DFT results

CsNbF6 [R-3, No. 148], temperature: 600, doping: 21; a constant relaxation time in r2SCAN with spin-orbit coupling; thermopower at 600 K for electron doping of 10²¹ cm⁻³ within the constant scattering time approximation: -269 μV/K; thermopower at 600 K for hole doping of 10²¹ cm⁻³ within the constant scattering time approximation: 318 μV/K